First-principles data

When Ga5InN6 [Cm] is calculated with PET-OMat-S (machine-learned potential), the volume of the unit cell is 298.3 Å³ and the number of atoms in the cell is 24. When Mg3CdZn2O6 [P3m1] is calculated with WC, the unit-cell volume is 151.8 Å³ and the number of atoms in the cell is 12. We ran DFT-PBE on Ti4Al2CN [P-3m1] and found that its conventional cell volume (8 atoms) is 108.9 Å³ and its volume per atom is 13.62 Å³. We ran DFT (r2SCAN) on MgZrRh [P4/nmm] and found that its unit cell volume (6 atoms) is 109.2 Å³.